First-principles data

At the DFT (r2SCAN) level, intermetallic Mg2Al5In [C222] shows a conventional cell volume (16 atoms) of 294.4 Å³ and a volume per atom of 18.40 Å³.